Simulation summary

- TaCo$_4$Ir (space group F-43m), 193Ir Mössbauer parameters: r2SCAN δ(Ir) relative to metallic Ir 0.20 mm/s, Ir Mössbauer ΔE$_Q$ 0.00 mm/s
- ZrRhIrGa (space group I-4m2), 193Ir Mössbauer spectrum: r2SCAN δ(Ir) relative to metallic Ir 0.23 mm/s
- Hf2Ir2Al (space group Immm), 193Ir Mössbauer spectrum: r2SCAN δ(Ir) relative to metallic Ir 1.42 mm/s
- SrIr$_2$Zn$_2$ (space group I4/mmm), 193Ir Mössbauer parameters: r2SCAN δ(Ir) relative to metallic Ir 1.70 mm/s
- CuMnIrS$_4$ (space group Imma), 193Ir Mössbauer parameters: r2SCAN δ(Ir) relative to metallic Ir -0.71 mm/s
- La$_2$Mn$_3$IrSi$_4$ (space group P-4m2), 193Ir Mössbauer parameters: r2SCAN δ(Ir) relative to metallic Ir 0.18 mm/s
- HfZrRuIr (space group F-43m), 193Ir Mössbauer parameters: r2SCAN δ(Ir) relative to metallic Ir 1.55 mm/s, Ir Mössbauer ΔE$_Q$ 0.00 mm/s